{"compound": "Ba1 Co1 Mn1 O5 Y1", "space_group": "Pm, No. 6", "method": "r²SCAN", "conventional cell volume (9 atoms) [Å³]": 113.5}